DFT results

formula, symmetry, theory, result
Sr3Ga2O6, R3, r²SCAN, volume of the unit cell (hexagonal axes) 1612 Å³; number of atoms in the cell 99
MnNiAl2, P4/mmm, r²SCAN, volume of the unit cell (4 atoms) 50.82 Å³
Na2AcYS4, P2/m, r2SCAN+SOC, volume of the unit cell (8 atoms) 200.6 Å³
HgCd4Te5, R3m, GGA-PBEsol, "volume of the unit cell (hexagonal axes, 30 atoms) 1029 Å³"
KPt2Ge2, I4/mmm, GGA-PBE, volume of the unit cell 232.6 Å³; number of atoms in the cell 10
Ba2ZrHfO6, P4/mmm, GGA-PBE, volume of the unit cell 150.2 Å³; number of formula units Z 1
Ba3CaFe2O9, P63/mmc, r2SCAN+U, volume of the unit cell 413.7 Å³; number of formula units Z 2
Ca3SeC3, Cmmm, SevenNet-l3i5 (machine-learned potential), volume of the unit cell (Z = 2) 295.8 Å³
Sr2SnSb2, P4/mbm, r2SCAN+SOC, volume of the unit cell 328.2 Å³; number of formula units Z 2
CsZn4P3, R-3m, MACE-MPA-0 (machine-learned potential), "volume of the unit cell (hexagonal axes, Z = 3) 533.0 Å³"
Cd2Al4Se5S3, Cm, PET-MAD-S 1.6 (machine-learned potential), volume of the unit cell (28 atoms) 602.8 Å³
Cu4ZnGe2, P4/mmm, GGA-PBEsol, volume of the unit cell 95.96 Å³; number of atoms in the cell 7